Calculated properties

| Compound | Space group | Case | Theory | Result | lab value |
|---|---|---|---|---|---|
| Sr4Cu4TeSSe4 | P-1, triclinic | - | r²SCAN | atomic volume 26 Å³/atom | - |
| Nb7ReRh8 | I4/mmm, tetragonal | middle pair | CHGNet 0.3.0 (machine-learned potential) | pair interaction energy (negative = attractive) -0.023 eV | - |
| Ce2O2IBr | P4mm, tetragonal | - | r2SCAN+U | energy above the convex hull 5 meV per atom; mass density 5.80 g/cc | - |
| Al2Te3 | Cc | at 0.5 GPa | GGA-PBEsol | atomic volume 31 Å³/atom | - |
| NbAsS | Immm | -3% uniaxial strain along [001] | SevenNet-0 (machine-learned potential) | minimum optical phonon frequency ω_min at the Γ point (imaginary modes negative) 73.29 1/cm | - |
| Li3Tl(NO3)4 | R32, rhombohedral | - | r2SCAN shifted to the HSE06 gap | optical absorption edge at 1 μm⁻¹ (direct transitions only) 4.51 eV; theoretical offset of the absorption onset above the band gap 0.04 eV; optical absorption edge at 10 μm⁻¹ (direct transitions only) 4.51 eV; 589 nm absorption coefficient due to k-conserving transitions 0.00 per μm; theoretical maximum power conversion efficiency of a 0.5 μm thick solar cell from direct absorption 0.0 % | - |
| ScInO3 | R-3, rhombohedral | - | HSE | theoretical direct gap Eg^dir 5.13 eV; mass density 5.68 g/cc; decomposition energy (negative if stable) 39 meV per atom | - |
| La8Ge3AsTe4 | R-3m | - | r2SCAN+rVV10 | bulk modulus B 60 GPa | - |
| Fe4Ge | I4/m, tetragonal | - | r²SCAN | mass density 8.09 g/cc | - |
| TlBiSe2 | R-3m, rhombohedral | temperature: 300 K | r2SCAN+rVV10 | cutoff frequency for 50% of the phonon heat transport in 100 nm grains 32 1/cm; cutoff frequency for 90% of the phonon heat transport in 100 nm grains 109 1/cm | - |
| LaHfBi3 | Pbcm | - | r2SCAN+rVV10 | density of states at the Fermi energy including spin-orbit interaction 0.43 per eV per atom | - |
| Ba2Mn3Bi2O2 | I4/mmm, tetragonal | - | r²SCAN | atomic volume 23 Å³/atom | - |
| PdPtCu2O4 | P2/m, monoclinic | uniaxially strained by -3% along [001] | GGA-PBEsol | theoretical bandgap energy 0.0 eV | - |
| Ca4GeAs | P4/mmm | - | r²SCAN | E_f -0.9 eV per atom | - |
| Hf3CoIrCuAl3 | P-6, hexagonal | - | r²SCAN | average Hf Bader charge 1.54 e; average Co Bader charge -1.94 e; average Ir Bader charge -3.12 e; average Cu Bader charge -2.68 e; average Al Bader charge 1.04 e | - |
| Cs2Li4BiAs | Pmm2, orthorhombic | - | r2SCAN+rVV10 | energy above the convex hull 39 meV per atom; cohesive energy Ec 2.36 eV per atom; mass density 4.04 g/cc; formation energy per atom including spin-orbit coupling -0.650 eV per atom | - |
| C12H10CuN4O11 | P-1, triclinic | - | r2SCAN+rVV10 | energy above the convex hull 372 meV per atom; cohesive energy Ec 4.90 eV per atom; mass density 1.94 g/cc | - |
| Bi2MnPdO6 | R3, rhombohedral | - | r2SCAN+U | occupation n_4d per Pd atom 8.0; centre of gravity of the occupied Pd 4d states with respect to the top of the valence band -4.02 eV; occupation n_2p per O atom 5.0; centre of gravity of the occupied O 2p states with respect to the top of the valence band -3.75 eV | - |
| Sc2MnOs2Sn | P-3m1, trigonal | - | GGA-PBEsol | E_f -0.2 eV per atom | - |
| Rb2VCl5 | Fmm2, orthorhombic | - | r2SCAN+U+rVV10 | maximum sphere-projected spin moment 1.67 μB | - |
| NiAs-type CrTe | P6_3/mmc, hexagonal | - | r²SCAN | spontaneous magnetization 0.98 T; P(EF) 100 % | saturation magnetisation 0.302 T (298 K) |
| Ti0.25Mg0.75B2 | P6/mmm, hexagonal | random mixed crystal | r²SCAN | atomic volume 9 Å³/atom | - |
| Mg2LaPt | Cmcm, orthorhombic | (0 1 0) face, 15.5-Å-thick slab | r2SCAN+SOC | electron work function 2.6 eV | - |
| Cu3Sn2Sb | P63/mmc | (10-13) surface | r²SCAN | electron work function 4.4 eV | - |